{"compound": "Hf2TiInN", "space_group": "P4/mmm", "system": "point defect O_{i}[0], relative to the pure elements, supercell of 30 atoms", "method": "TM", "remark": "doubtful: it includes the strain energy of another functional's geometry", "formation energy [eV]": -3.54}
{"compound": "Mg3ZnAl3Ge2", "space_group": "P31m", "system": "point defect Va_{Al}[0], relative to the pure elements, supercell of 27 atoms", "method": "HSE06", "remark": "doubtful: it includes the strain energy of another functional's geometry", "formation energy [eV]": 0.38}
{"compound": "Pt12AgZn3", "space_group": "P4/mmm", "system": "point defect Va_{Zn}[0] (site 2 of 2), relative to the pure elements, supercell of 32 atoms", "method": "r²SCAN", "formation energy [eV]": 2.08}
{"compound": "UCo2Si2", "space_group": "Fmmm", "system": "point defect Co_{Si}[0], relative to the pure elements, supercell of 30 atoms", "method": "PET-OMat-S (machine-learned potential)", "formation energy [eV]": 1.16}
{"compound": "Ge3Si4", "space_group": "I-4m2", "system": "point defect Va_{Si}[0] (site 2 of 4), Ge-rich case, periodic cell with 28 atoms", "method": "PET-OMat-S (machine-learned potential)", "formation energy [eV]": 3.04}
{"compound": "Mn5Ge3", "space_group": "P63/mcm", "system": "neutral Ge vacancy, Ge-rich", "method": "r²SCAN", "formation energy [eV]": 2.07}
{"compound": "Ba4Mg5La", "space_group": "P4/mmm", "system": "point defect H_{i}[0], relative to the pure elements, supercell of 40 atoms", "method": "r²SCAN", "formation energy [eV]": -0.56}
{"compound": "Heusler NbCo2Al", "space_group": "Fm-3m", "system": "neutral Al-on-Nb antisite, 32-atom cell, from the pure elements", "method": "rVV10", "remark": "doubtful: it includes the strain energy of another functional's geometry", "formation energy [eV]": -0.66}
{"compound": "Cu2ZrSSeTe", "space_group": "P-1", "system": "point defect Se_{Cu}[0] (next to 1 Cu, 2 S, 2 Se and 2 Zr), relative to the pure elements, supercell of 24 atoms", "method": "rVV10", "remark": "doubtful: it includes the strain energy of another functional's geometry", "formation energy [eV]": 1.51}
{"compound": "Fe5Al6", "space_group": "Immm", "system": "point defect Va_{Al}[0], Al-rich growth conditions, 8l position at fractional coordinates 0, 0.28, 0.16", "method": "r²SCAN", "remark": "ends as Fe on Al's site beside a vacancy of Fe", "formation energy [eV]": 0.88}
{"compound": "SrN", "space_group": "C2/m", "system": "point defect Va_{N}[0], under N-rich conditions, 4i site with fractional coordinates 0.25, 0, 0.75", "method": "r²SCAN", "formation energy [eV]": 1.37}
{"compound": "SnSSe", "space_group": "P63mc", "system": "point defect Sn_{Se}[0], relative to the pure elements, supercell of 24 atoms", "method": "r2SCAN+D3(BJ)", "remark": "doubtful: a label or description may not fit the structure that was computed", "formation energy [eV]": 1.67}